{"compound": "PbCd3Se4", "space_group": "Cm", "method": "GGA-PBEsol", "transverse elastic wave velocity in the polycrystal [km s⁻¹]": 1.281, "ΘD (elastic) [K]": 140.9}
{"compound": "YWB4", "space_group": "Pbam", "method": "r2SCAN meta-GGA", "specific heat capacity at 300 K [kJ/(kg K)]": 0.314}
{"compound": "chromous sulfide (CrS)", "space_group": "P42/mmc, tetragonal", "system": "double counting: following, kelvin: 600", "method": "PBEsol+DMFT at 600 K, paramagnetic", "paramagnetic DMFT band gap [eV]": 1.3, "largest long-lived local moment along one axis in paramagnetic DMFT [μB]": 4.00, "largest equal-time local moment ⟨m_z²⟩^(1/2) from dynamical mean-field theory (DMFT) [μB]": 4.10}
{"compound": "RbNa2GaI4", "space_group": "P2/m", "method": "r²SCAN+rVV10 shifted to the HSE06 gap", "n(0)": 1.99, "ε∞": 3.97, "589 nm refractive index": 2.08, "long-wavelength birefringence": 0.047, "refractive-index anisotropy at 589 nm": 0.060, "Abbe number Vd": 15}